Computed values

Rb4MnBr6 in R-3c | r2SCAN+U+rVV10 | Curie–Weiss temperature: -1.8 K
NiAlW2O8 in P1 | r2SCAN meta-GGA | Curie–Weiss temperature: -135 K
Y$_8$Pd$_2$Pt in C2/m, #12 | r2SCAN meta-GGA | Curie–Weiss temperature: 54 K
ZnCrPa$_2$O$_8$ in C2/m, #12 | r2SCAN meta-GGA | Curie–Weiss temperature: -5.1 K
Ta6MnFe in I4/mmm | r2SCAN meta-GGA | Curie–Weiss temperature: 382 K
CsNa2MnO4 in I-42m | r2SCAN+U | Curie–Weiss temperature: -7.3 K
FrFeMo$_2$O$_8$ in P-3, #147 | r2SCAN+U | Curie–Weiss temperature: -14 K
Sr2CoO4 in Cmce | r2SCAN+U | Curie–Weiss temperature: 287 K
CrGeSbO$_6$ in P4$_2$nm, #102 | r2SCAN+U | Curie–Weiss temperature: -11 K
KCoScCl$_6$ in C2, #5 | r2SCAN+U+rVV10 | Curie–Weiss temperature: -1.3 K
TlFe2SnCl8 in P1 | r2SCAN+U+rVV10 | Curie–Weiss temperature: -53 K
GdLu(PO$_4$)$_2$ in I-4m2, #119 | r2SCAN meta-GGA | Curie–Weiss temperature: -0.19 K